DFT results

[r2SCAN+U] Ni2BiSbO6 (R3, No. 146): total spin moment = 0.00 μB/formula unit
[PBE] FeRb3S3 (P-62m, No. 189): total spin moment = 4.09 μB/formula unit
[rev-vdW-DF2] ICl2F (P6_122, No. 178): total spin moment = 0.00 μB/formula unit
[r2SCAN] Al8Mn4Ca (I4/mmm, No. 139): total spin moment = 0.00 μB/formula unit
[r2SCAN] NiCa2Ge (Cmcm, No. 63): total spin moment = 0.00 μB/formula unit
[r2SCAN+rVV10] cesium lead bromide (R-3, No. 148): total spin moment = 0.00 μB/formula unit
[r2SCAN+rVV10] RhNi2Co3 (P-62m, No. 189): total spin moment = 8.03 μB/formula unit
[PBE] Ta2S (P4/nmm, No. 129): total spin moment = 0.00 μB/formula unit
[r2SCAN] Ca2Hf7O16 (R-3): total spin moment = 0.00 μB/formula unit
[r2SCAN] Ni2PtRh4Co (Cm, No. 8) (remark: another spin order may be lower): total spin moment = 6.89 μB/formula unit
[r2SCAN] Cd2Tl2Te3 (I-4m2, No. 119): total spin moment = 0.00 μB/formula unit
[r2SCAN] La2MgCoAl (P4/mmm): total spin moment = 0.6 μB/formula unit
[r2SCAN] VMnRh2 (Fm-3m): total spin moment = 5.85 μB/formula unit
[PBE] Os2W3Ta4 (C2/m, No. 12): total spin moment = 0.00 μB/formula unit
[r2SCAN] CsWO4H (P2_1/c, No. 14): total spin moment = 0.00 μB/formula unit
[PBEsol] AlHg2LiCl6 (P1, No. 1): total spin moment = 0.00 μB/formula unit
[r2SCAN+rVV10] MoWMgN4H2 (P3m1, No. 156): total spin moment = 0.00 μB/formula unit
[r2SCAN+rVV10] Rb2Ti2O5 (C2/m): total spin moment = 0.00 μB/formula unit
[r2SCAN] Zr4Mg5Sc4 (I4/m, No. 87): total spin moment = 3.31 μB/formula unit
[r2SCAN+rVV10] Cs2PtGe2 (Cmcm): total spin moment = 0.00 μB/formula unit
[PBE] FeB-type titanium monoboride: total spin moment = 0.00 μB/formula unit
[HSE06] Fe4CaSb12 skutterudite (remark: in its own antiferromagnetic order): total spin moment = 0.00 μB/formula unit
[r2SCAN+U] Ti2VP3O12 (R3c, No. 161) (remark: the magnetic order is undecided): total spin moment = 0.00 μB/formula unit
[r2SCAN+U] Fe11TiP8O32 (P-1, No. 2): total spin moment = 0.00 μB/formula unit